Simulation summary

crystal & theory & remark & valence-edge offset (barrier for holes) [eV] \\
\hline
gallium nitride covered by amorphous Al$_{0.5}$Zn$_{0.5}$O$_{0.76}$N$_{0.33}$ & r2SCAN with hybrid band edges & a learned potential made the glass & 0.00300 \\
4H-SiC covered by amorphous Ti$_{0.6}$Zr$_{0.4}$O$_{2}$ & r2SCAN with hybrid band edges & a learned potential made the glass & 2.144 \\